Q: What does r²SCAN + SOC give for hexagonal Hf<sub>3</sub>Zr<sub>3</sub>FeAl<sub>2</sub> in P-62m, #189?
A: The magnetic anisotropy constant is -0.45 MJ/m³ and the magnetic anisotropy energy is -0.50 meV per magnetic atom.

Q: What does r2SCAN give for Ni2CuAgN in P4/mmm?
A: The wavelength (dip in reflectance) is 410 nm and the reflectance (dip in reflectance) is 33 %.

Q: What does r2SCAN give for tetragonal Rh<sub>2</sub>GaAl in P4/mmm, #123?
A: The electrons per atom (filled shells, Rh 4d) is 8.5, the band centre from the Fermi level (filled shells, Rh 4d) is -3.49 eV, the electrons per atom (filled shells, Ga 4s) is 1.0, the band centre from the Fermi level (filled shells, Ga 4s) is -8.52 eV, the electrons per atom (filled shells, Ga 4p) is 2.1 and the band centre from the Fermi level (filled shells, Ga 4p) is -5.04 eV.

Q: What does r2SCAN give for the trigonal ScZr<sub>2</sub>N<sub>3</sub>(10-12) surface in P-3m1, #164?
A: The work function is 2.02 eV.

Task: estimate the r2SCAN result for tetragonal Mg<sub>2</sub>SeTe in I-42d, #122 ((100)-plane biaxial strain: +0.75%).
Answer: lowest optical phonon at the zone centre (negative if imaginary) 67.80 cm⁻¹, mean lattice thermal conductivity at 300 K 11.18 W/(m K), lattice thermal conductivity across the c axis at 300 K 11.30 W/(m K), lattice thermal conductivity along the c axis at 300 K 10.93 W/(m K) and mean lattice thermal conductivity at 300 K with a single isotope of each element 11.75 W/(m K)

Task: estimate the r²SCAN+U result for KMnHP3O10 in C2/c.
Answer: electrons per atom (filled shells, P 3p) 1.1, band centre from the valence band top (filled shells, P 3p) -6.35 eV, electrons per atom (filled shells, O 2p) 5.0 and band centre from the valence band top (filled shells, O 2p) -3.83 eV

Q: What does LDA give for cubic MnPtPdSn in F-43m, #216 (pressurized to 4 GPa)?
A: The density of states within about 0.2 eV of the Fermi level is 0.532 states/eV per atom, the mean Fermi velocity is 5.562 10⁵ m/s, the spin polarisation near the Fermi level is -26.69 % and the largest spin moment on one atom is 3.640 μB.

Q: What does r²SCAN+U give for monoclinic NaNpP<sub>2</sub>O<sub>7</sub> in C2, #5?
A: The other spins edge below the valence band top is 3.03 eV and the other spins edge above the conduction band bottom is 0.24 eV.

Task: estimate the r2SCAN result for tetragonal MgHf<sub>2</sub>Ni<sub>2</sub> in P4/mbm, #127.
Answer: bulk modulus 126 GPa

Q: What does r2SCAN give for monoclinic ScHf<sub>2</sub>NbC<sub>4</sub> in P2/m, #10?
A: The states at Fermi level with spin-orbit coupling is 0.14 per eV per atom and the cohesive energy with spin-orbit coupling is 7.51 eV/atom.

Task: estimate the MACE-MPA-0 (machine-learned potential) result for rhombohedral CaYSeS in R3m, #160.
Answer: shear modulus (Hill average) 42.87 GPa, Young's modulus (Hill average) 105.7 GPa, elastic constant C11 121.2 GPa, elastic constant C12 31.80 GPa, elastic constant C13 46.38 GPa and elastic constant C33 101.6 GPa

Q: What does r²SCAN with HSE06 band edges give for a N<sub>O</sub> center in tetragonal Ba<sub>2</sub>YTaO<sub>6</sub> in I4/m, #87 (on the 4e position, fractional coordinates 0, 0, 0.26)?
A: The transition level below conduction band (+3/+2) is 4.27 eV, the transition level above valence band (+2/0) is 1.60 eV, the transition level below conduction band (+2/0) is 3.46 eV, the transition level above valence band (0/-1) is 1.99 eV and the transition level below conduction band (0/-1) is 3.07 eV.